Simulation summary

| Formula | Symmetry | Theory | Result | lab value |
|---|---|---|---|---|
| triclinic BaInBF6 | P1, triclinic | r2SCAN+rVV10 | E above hull 63 meV per atom; E_coh 5.08 eV atom⁻¹; crystal density 4.52 g/cm^3 | - |
| Na8SnSb4 | Fd-3m | r2SCAN+rVV10 | E above hull 0.0 meV per atom; E_coh 2.33 eV atom⁻¹; crystal density 3.29 g/cm^3; DFT+SOC formation energy -0.509 eV atom⁻¹ | - |
| orthorhombic TaBaN2 | Cmce, orthorhombic | DFT (r2SCAN) | E above hull 82 meV per atom; E_coh 6.14 eV atom⁻¹; crystal density 7.65 g/cm^3; DFT+SOC formation energy -1.246 eV atom⁻¹ | - |
| triclinic C22H32CoN2O10 | P1, triclinic | r2SCAN+rVV10 | E above hull 148 meV per atom; E_coh 4.69 eV atom⁻¹; crystal density 1.62 g/cm^3 | - |
| TlFe2Cl8 | C2/m | r2SCAN+U+rVV10 | E above hull 87 meV per atom; crystal density 3.27 g/cm^3; DFT+SOC formation energy -0.933 eV atom⁻¹ | - |
| Ca2AsN3 | Cmce | DFT (r2SCAN) | E above hull 0.0 meV per atom; E_coh 4.37 eV atom⁻¹; crystal density 3.97 g/cm^3 | - |
| K2LiGaSb2 | Ibam | r2SCAN+rVV10 | E above hull 0.0 meV per atom; E_coh 2.63 eV atom⁻¹; crystal density 3.73 g/cm^3; DFT+SOC formation energy -0.611 eV atom⁻¹ | - |
| Ca2La8Cr5Ti5O30 | P-1 | r2SCAN+U | E above hull 11 meV per atom; crystal density 6.06 g/cm^3 | - |
| orthorhombic PaPdLiS3 | Cmcm, orthorhombic | r2SCAN+rVV10 | E above hull 50 meV per atom; E_coh 5.10 eV atom⁻¹; crystal density 6.05 g/cm^3; DFT+SOC formation energy -1.414 eV atom⁻¹ | - |
| CdZnO2 | P3m1 | DFT (r2SCAN) | E above hull 110 meV per atom; E_coh 3.39 eV atom⁻¹; crystal density 6.78 g/cm^3 | - |
| hexagonal dipotassium disulfide | P-62m, hexagonal | r2SCAN+rVV10 | E above hull 0.0 meV per atom; E_coh 3.12 eV atom⁻¹; crystal density 1.98 g/cm^3 | density = 1.973 g/cm³ |
| rhombohedral V2Ca2BaO8 | R-3m, rhombohedral | DFT (r2SCAN) | E above hull 39 meV per atom; E_coh 6.02 eV atom⁻¹; crystal density 4.22 g/cm^3 | - |
| monoclinic CoN2H6Cl2 | C2/m, monoclinic | r2SCAN+U+rVV10 | E above hull 0.0 meV per atom; crystal density 2.33 g/cm^3 | CoN2H6Cl2 (β): density = 2.073 g/cm³ |
| CaHI2 | C2/m | r2SCAN+rVV10 | E above hull 20 meV per atom; E_coh 3.23 eV atom⁻¹; crystal density 3.66 g/cm^3; DFT+SOC formation energy -1.353 eV atom⁻¹ | - |
| rhombohedral LaRhB2O6 | R-3, rhombohedral | DFT (r2SCAN) | E above hull 43 meV per atom; E_coh 6.39 eV atom⁻¹; crystal density 5.27 g/cm^3 | - |
| BiGaTe2 | R-3m | r2SCAN+rVV10 | E above hull 111 meV per atom; E_coh 2.86 eV atom⁻¹; crystal density 7.32 g/cm^3; DFT+SOC formation energy -0.182 eV atom⁻¹ | - |
| rhombohedral AuLa8As3Te4 | R-3m, rhombohedral | r2SCAN+rVV10 | E above hull 28 meV per atom; E_coh 5.29 eV atom⁻¹; crystal density 6.70 g/cm^3; DFT+SOC formation energy -1.745 eV atom⁻¹ | - |
| tetragonal SnCaK2Se4 | I-42m, tetragonal | r2SCAN+rVV10 | E above hull 32 meV per atom; E_coh 3.63 eV atom⁻¹; crystal density 4.00 g/cm^3; DFT+SOC formation energy -1.340 eV atom⁻¹ | - |
| orthorhombic (NH4)2FeF5·H2O | Pbcn, orthorhombic | r2SCAN+U+rVV10 | E above hull 0.0 meV per atom; crystal density 2.07 g/cm^3 | - |
| tetragonal TiCaSrO4 | I4mm, tetragonal | DFT (r2SCAN) | E above hull 53 meV per atom; E_coh 6.18 eV atom⁻¹; crystal density 4.37 g/cm^3 | - |
| rhombohedral BaK4F6 | R-3c, rhombohedral | DFT (r2SCAN) | E above hull 136 meV per atom; E_coh 4.11 eV atom⁻¹; crystal density 2.96 g/cm^3 | - |
| Hg3SiS2F6 | P-3m1 | r2SCAN+rVV10 | E above hull 53 meV per atom; E_coh 3.53 eV atom⁻¹; crystal density 6.59 g/cm^3; DFT+SOC formation energy -1.989 eV atom⁻¹ | Hg3SiS2F6 (α, orthorhombic): density = 6.607 g/cm³ (calculated from lattice parameters, X-ray) |
| rhombohedral PbLi2GeBr6 | R3, rhombohedral | r2SCAN+rVV10 | E above hull 30 meV per atom; E_coh 3.08 eV atom⁻¹; crystal density 4.61 g/cm^3; DFT+SOC formation energy -1.119 eV atom⁻¹ | - |
| Bi2InS4F | C2/m | r2SCAN+rVV10 | E above hull 65 meV per atom; E_coh 3.48 eV atom⁻¹; crystal density 6.60 g/cm^3; DFT+SOC formation energy -0.778 eV atom⁻¹ | - |
| triclinic FeCu3K2F12 | P1, triclinic | r2SCAN+U | E above hull 13 meV per atom; crystal density 3.41 g/cm^3 | - |
| monoclinic LaBa2NaS4 | P2/m, monoclinic | r2SCAN+rVV10 | E above hull 51 meV per atom; E_coh 5.00 eV atom⁻¹; crystal density 4.08 g/cm^3 | - |
| AgSbCl6 | C2/m | r2SCAN+rVV10 | E above hull 17 meV per atom; E_coh 2.60 eV atom⁻¹; crystal density 3.59 g/cm^3; DFT+SOC formation energy -0.864 eV atom⁻¹ | - |
| monoclinic C7H7Br | P2_1, monoclinic | r2SCAN+rVV10 | E above hull 122 meV per atom; E_coh 4.83 eV atom⁻¹; crystal density 1.82 g/cm^3 | - |
| ThCmO4 | I41/amd | DFT (r2SCAN) | E above hull 22 meV per atom; E_coh 7.10 eV atom⁻¹; crystal density 10.81 g/cm^3; total magnetization 0.00 μB per formula unit; DFT+SOC formation energy -3.613 eV atom⁻¹ | - |
| trigonal ordered Rb0.5K1.5OsO3 | P-3, trigonal | DFT (r2SCAN) | E above hull 49 meV per atom; E_coh 4.48 eV atom⁻¹; crystal density 4.22 g/cm^3; DFT+SOC formation energy -1.423 eV atom⁻¹ | - |
| Na3Cd2AuO6 | C2/m | DFT (r2SCAN) | E above hull 0.0 meV per atom; E_coh 3.33 eV atom⁻¹; crystal density 6.50 g/cm^3; DFT+SOC formation energy -1.188 eV atom⁻¹ | - |
| orthorhombic NH4B5O6(OH)4·2H2O | Aea2, orthorhombic | r2SCAN+rVV10 | E above hull 4 meV per atom; E_coh 4.93 eV atom⁻¹; crystal density 1.65 g/cm^3 | density = 1.57 g/cm³ (293 K) |